Calculated properties

Crystal & Space group & Theory & Result \\
\hline
trigonal AgCrSnCl6 & P312 & r²SCAN+U+rVV10 & distance to the convex hull 65 meV/atom; crystal density 3.69 g/cc; formation energy per atom including spin-orbit coupling -1.083 eV atom⁻¹ \\
triclinic MgCr2F12 & P-1 & r²SCAN+U+rVV10 & distance to the convex hull 0.0 meV/atom; crystal density 3.35 g/cc \\